Simulation summary

With r²SCAN, we obtain for Sn2Si [P-3m1, No. 164] a magnetic moment of 0.00 μB per atom.